At the r2SCAN level, Ba₂Cu₄ScO₃ (#139) shows a unit cell volume of 663.6 Å³, a number of formula units Z of 4 and a volume per atom of 16.59 Å³. According to r2SCAN, IrBiTe (#29) has a volume of the unit cell (12 atoms) of 283.3 Å³. According to PBE, HfZrSi₂O₈ (#6) has a unit cell volume (12 atoms) of 132.7 Å³. According to MS2, RbAgS (#187) has a unit cell volume of 81.42 Å³ and a number of formula units Z of 1. At the vdW-DF3-opt1 level, TaHf₂S₂Se₄ (#156) shows a cell volume (9 atoms) of 201.7 Å³. According to HSE06, Ti₆HfNb₂In₃ (#65) has a cell volume of 448.2 Å³, a number of atoms in the cell of 24 and a volume per atom of 18.68 Å³. According to r2SCAN, VTc (Pm-3m) has a volume of the conventional unit cell (Z = 1) of 27.16 Å³. According to AM05, Sr₂MgAl₃ (#8) has a volume of the conventional unit cell (12 atoms) of 313.9 Å³ and a volume per atom of 26.16 Å³. At the r2SCAN level, Ti₃C (#71) shows a volume of the conventional unit cell (8 atoms) of 116.8 Å³ and a volume per atom of 14.60 Å³. According to PBEsol, Mg₃ZnS₄ (#215) has a unit cell volume of 173.5 Å³ and a number of formula units Z of 1. According to r2SCAN+rVV10, FePdSnGeS4 (P1) has a unit cell volume (8 atoms) of 185.0 Å³. According to r2SCAN, Li₃Ta₂S₄Cl (#166) has a cell volume (hexagonal axes, 30 atoms) of 470.1 Å³ and a volume per atom of 15.67 Å³. At the r2SCAN+rVV10 level, vacancy-ordered double perovskite rubidium hexabromoplatinate(IV) shows a cell volume of 1108 Å³ and a number of formula units Z of 4. At the r2SCAN+rVV10 level, C₁₆H₃₈Br₂N₂O₂ (#2) shows a volume of the unit cell of 494.4 Å³ and a number of formula units Z of 1. At the r2SCAN level, CaF2-type platinum dialuminide shows a conventional cell volume (12 atoms) of 205.8 Å³ and a volume per atom of 17.15 Å³. At the r2SCAN level, BaZrO2 (P3m1) shows a volume of the unit cell of 68.76 Å³ and a number of formula units Z of 1. According to WC, SrMg6In2 (P4/mmm) has a cell volume V (9 atoms) of 227.8 Å³. According to PBEsol, osmium diboride (#194) has a unit cell volume of 53.67 Å³, a number of atoms in the cell of 6 and a volume per atom of 8.945 Å³. At the r2SCAN level, Mn₂PdAu (#139) shows a cell volume V (Z = 2) of 124.8 Å³. According to MS1, Zr₂Ru₃NiSi₃ (#38) has a unit cell volume (18 atoms) of 265.7 Å³. At the mBEEF level, L12-ordered Au₃Cu shows a unit-cell volume of 62.60 Å³, a number of atoms in the cell of 4 and a volume per atom of 15.65 Å³. At the r2SCAN+U+rVV10 level, CsNa₂YAl₂V₈Si₁₄O₄₆ (#1) shows a volume of the unit cell (74 atoms) of 1282 Å³ and a volume per atom of 17.33 Å³. According to r2SCAN+D3(BJ)-ATM, lithium metagallate (#122) has a volume of the conventional unit cell of 169.7 Å³ and a number of formula units Z of 4. At the HSE06 level, Rb₂CdCl₂Br₂ (#139) shows a volume of the unit cell of 477.7 Å³ and a number of atoms in the cell of 14.